First-principles data

Task: estimate the r2SCAN+rVV10 result for CsCu3TiS4 (P-43m, #215).
Answer: total magnetic moment 0.00 μB per formula unit

Q: What does r2SCAN give for LaNiGa2 (C2/m, #12)?
A: The magnetic moment is 0.00 μB/formula unit.

Task: estimate the HSE06 result for BaMg2N2 (P-3m1, #164).
Answer: net magnetic moment 0.00 μB per formula unit

Q: What does r2SCAN give for Pd5Ga2Si (Pbam, #55)?
A: The magnetic moment is 0.00 μB per formula unit.

Task: estimate the r2SCAN+D4 result for SbAsS3 (Pnma).
Answer: total magnetic moment 0.00 μB per formula unit

Q: What does r2SCAN give for AgZnAsO4 (I-4, #82)?
A: The total magnetic moment per formula unit is 0.00 μB.

Task: estimate the r2SCAN result for SrLa3Al4O12 (Im-3m).
Answer: total spin moment 0.00 μB per formula unit

Task: estimate the PBE result for MnFeCo2Ni4 (C2/m) (remark: another spin order may be lower).
Answer: net magnetic moment 10.54 μB per formula unit

Task: estimate the PBEsol result for Ta5VC6 (C2/m, #12).
Answer: total magnetic moment per formula unit 0.00 μB

Task: estimate the r2SCAN+rVV10 result for CsSb2ClF6 (Imm2, #44).
Answer: net magnetic moment 0.00 μB per formula unit

Task: estimate the r2SCAN result for Li2PtH2 (Immm, #71).
Answer: total spin moment per formula unit 0.00 μB

Q: What does PBEsol give for GdLi (Pm-3m, #221) (remark: another spin order may be lower)?
A: The total magnetic moment is 7.82 μB/formula unit.